With DFT (PBEsol), we obtain for CoNi11Zn4C2 (space group Fmmm) a unit-cell volume (72 atoms) of 759.0 Å³.